- cubic Ga3In2La3O12 (Ia-3d, #230): r2SCAN CBM effective mass 0.36 m0
- monoclinic GaBaKO3 (C2/m, #12): PBEsol+D3(BJ) CBM effective mass 0.47 m0
- orthorhombic AgRb3O2 (Ibam, #72): r2SCAN CBM effective mass 0.64 m0
- orthorhombic silver tetrachloropalladate(II) (Cmce, #64): r2SCAN CBM effective mass 3.70 m0
- triclinic FeCo3Ac4O12 (P-1, #2): r2SCAN+U CBM effective mass 0.88 m0
- tetragonal UCs2SCl5 (I4mm, #107): r2SCAN+U CBM effective mass 9.40 m0
- monoclinic Zn2CaCs2Se3S (Cm, #8): PBEsol CBM effective mass 0.25 m0
- tetragonal Zn2PAt (I-42d, #122): TASK CBM effective mass 0.16 m0